Simulation summary

Crystal & Symmetry & Theory & Result \\
\hline
Ag3Br2Cl & P3m1 & hybrid DFT (HSE06) & theoretical band gap 2.41 eV \\
Pd3Ag2Pb & Cmmm & PET-OMat-S (machine-learned potential) & ΔH_f -0.16 eV/atom \\
Ca2Rh4ZnSb3 & P-4m2 & DFT (r2SCAN) & partial DOS of Ca 3d states at E_F per eV and Ca atom 0.38; partial DOS of Rh 4d states at E_F per eV and Rh atom 0.54; partial DOS of Zn 3d states at E_F per eV and Zn atom 0.011; partial DOS of Sb 5s states at E_F per eV and Sb atom 0.032; partial DOS of Sb 5p states at E_F per eV and Sb atom 0.50 \\
Ga5As2Sb3 & R3m & MACE-MPA-0 (machine-learned potential) & ΔH_f -0.21 eV/atom \\